Calculated properties

Compound & Space group & Functional & Result \\
\hline
Hg$_2$ZnSeTe$_2$ & Imm2 & r2SCAN & min. optical phonon freq. at Γ (imag. as negative) 14.61 cm^-1 \\
Ta$_2$WRu & Fm$\bar{3}$m & r2SCAN & absorption cross section per unit volume of a small sphere in water from 400 to 700 nm 8.1 μm²/μm³; absorption cross section per unit volume of a small sphere in water from 700 to 1350 nm 2.5 μm²/μm³ \\